Calculated properties

formula; symmetry; case; functional; result
Mg₃Cd₅S₈; R3m; -; HSE06; computed E_g^dir 2.656 eV
Ba₂HgSb₂; Cmc2₁; -; r²SCAN+SOC; computed E_g^dir 0.197 eV
Ga₂Al₂AsSb₃; Cm; -; HSE06; "computed E_g^dir 1.063 eV; hole effective mass (harmonic mean over directions) 0.161 m_e"
pyrite-type GeN₂; Pa3̄; at a pressure of 20 GPa; PBEsol; computed E_g^dir 3.659 eV
Hf₂PtSe₃STe₂; Cm; under biaxial strain of +3% in the (001) plane; HSE06+D3(BJ); computed E_g^dir 1.223 eV
NOCl; Pnma; -; LDA; computed E_g^dir 1.738 eV
KYIn₂I₅Cl; P1; -; HSE06; computed E_g^dir 3.541 eV
Al4C2SSe; I-4; -; LDA; computed E_g^dir 1.393 eV
C24H18N6; P-1; -; PBEsol+D3; computed E_g^dir 0.222 eV
Al₂SSeTe; Cm; -; GW (G0W0@HSE06); computed E_g^dir 2.867 eV
SNF; P4̄2₁c; -; r²SCANh; "computed E_g^dir 4.749 eV; median of the optical transition energies 9.962 eV"
Fr₂NaGaCl₅F; I4mm; -; DD-r²SCANH; computed E_g^dir 6.406 eV